Calculated properties

crystal, symmetry, method, result
Sc4GeBr6, #55, r2SCAN+rVV10, ρλ along the worst axis 340 ×10⁻¹⁶ Ω m²
Ni3InAs, #57, r2SCAN, ρλ along the worst axis 28.4 ×10⁻¹⁶ Ω m²
Ba3Au2As4, #12, r2SCAN+rVV10, ρλ along the worst axis 948 ×10⁻¹⁶ Ω m²
Co5Si2B, #140, r2SCAN, ρλ along the worst axis 30.6 ×10⁻¹⁶ Ω m²; transport spin polarization Pt 20 %
Sr2IrSi, #160, r2SCAN+rVV10, ρλ along the worst axis 47.5 ×10⁻¹⁶ Ω m²
WNi14Zn, #123, r2SCAN, ρλ along the worst axis 21.5 ×10⁻¹⁶ Ω m²; transport spin polarization Pt 38 %
LaIr2Sn2, #11, r2SCAN, ρλ along the worst axis 47.9 ×10⁻¹⁶ Ω m²
Sr5Mg4In, P4/mmm, r2SCAN, ρλ along the worst axis 22.2 ×10⁻¹⁶ Ω m²
La8Si5Bi, #82, r2SCAN, ρλ along the worst axis 98.9 ×10⁻¹⁶ Ω m²
AuSn3, #121, r2SCAN, ρλ along the worst axis 31.0 ×10⁻¹⁶ Ω m²
Rh2GaB2, #139, r2SCAN, ρλ along the worst axis 38.1 ×10⁻¹⁶ Ω m²
TlMnSe2, #166, r2SCAN, ρλ along the worst axis 27.4 ×10⁻¹⁶ Ω m²; transport spin polarization Pt 84 %
Cu2AuGeSe4, #121, r2SCAN, ρλ along the worst axis 26.1 ×10⁻¹⁶ Ω m²
Zr3FeCo8, #160, r2SCAN, ρλ along the worst axis 21.8 ×10⁻¹⁶ Ω m²; transport spin polarization Pt 42 %
Ba4AgIn, C2/c, r2SCAN, ρλ along the worst axis 69.3 ×10⁻¹⁶ Ω m²
Zr4Ir3Pd, #6, r2SCAN, ρλ along the worst axis 21.2 ×10⁻¹⁶ Ω m²
Sr2In, #63, r2SCAN, ρλ along the worst axis 49.0 ×10⁻¹⁶ Ω m²; transport spin polarization Pt -1 %
Ba8RhAu2Sb, #10, r2SCAN, ρλ along the worst axis 110 ×10⁻¹⁶ Ω m²
Au5Zn4In, P4/mmm, r2SCAN, ρλ along the worst axis 11.6 ×10⁻¹⁶ Ω m²
ScPdSn, #190, r2SCAN, ρλ along the worst axis 76.7 ×10⁻¹⁶ Ω m²
Zr4AlC2S, #187, r2SCAN, ρλ along the worst axis 65.9 ×10⁻¹⁶ Ω m²
Cr3Rh4Ge, I4/mmm, r2SCAN, ρλ along the worst axis 23.3 ×10⁻¹⁶ Ω m²
BaAg3Sn, Imma, r2SCAN, ρλ along the worst axis 30.7 ×10⁻¹⁶ Ω m²
Sr2IO6, P4/mnc, r2SCAN, ρλ along the worst axis 295 ×10⁻¹⁶ Ω m²; transport spin polarization Pt -99 %